Calculated properties

amorphous indium magnesium zinc gallium oxide (In0.34Mg0.3Zn0.25Ga0.11O1.225) by r2SCAN+rVV10 (remark: a learned potential made the glass; this method failed its lab check; its conductivities tend to be low) → Allen-Feldman thermal conductivity (600 K) 0.928 W/(m K)